When Mn3Al8O18 (space group R-3) is calculated with DFT-r2SCAN (remark: the magnetic order is undecided), the total spin moment is 3.00 μB per formula unit.
When rhombohedral Mn2FeWO6 (space group R3) is calculated with DFT-r2SCAN, the net moment m per formula unit is 4.0 Bohr magnetons.
When AlN (space group F-43m) is calculated with r2SCAN+rVV10, the magnetic moment per formula unit is 0.00 μB.
We ran PBE+U on orthorhombic CoNi2OF4 (space group Cmc21) (remark: another spin order may be lower) and found that its net magnetic moment is 3.00 μB per formula unit.
When CoCaCr4O8 (space group F-43m) is calculated with DFT-HSE06 (remark: not the ground state), the net moment m per formula unit is 15.00 Bohr magnetons.
When cubic MnZn3 (space group Pm-3m) is calculated with SCAN (remark: not the ground state), the total magnetic moment is 3.12 μB per formula unit.
When L12 FeNi3 (space group Pm-3m) is calculated with DFT-r2SCAN, the net moment is 5.18 μB/formula unit.
When hexagonal AlTi2V2N3 (space group P63/mmc) is calculated with DFT-r2SCAN, the net magnetic moment is 0.00 μB per formula unit.
We ran DFT-r2SCAN on orthorhombic In2SnO5 (space group Pnma) and found that its magnetic moment is 0.00 μB per formula unit.
We ran DFT-HSE06 on Mn2Co5 (space group C2/m) (remark: another spin order may be lower) and found that its total spin moment is 15.84 μB/formula unit.
We ran DFT-r2SCAN on tetragonal Co4Ni15Zn (space group P4/mmm) and found that its total spin moment is 18.04 μB/formula unit.
When alpha-SnSe is calculated with rev-vdW-DF2, the total spin moment per formula unit is 0.00 μB.